compound; space group; method; result
orthorhombic Ba2In3Mg5; No. 72; r²SCAN; "Fermi-level DOS projected onto Ba 5d orbitals (per eV per Ba atom) 0.84; Fermi-level DOS projected onto In 5s orbitals (per eV per In atom) 0.030; Fermi-level DOS projected onto In 5p orbitals (per eV per In atom) 0.91"
BaCrS2; P4/nmm; r²SCAN; density of electronic states at ε_F 0.088 per eV per atom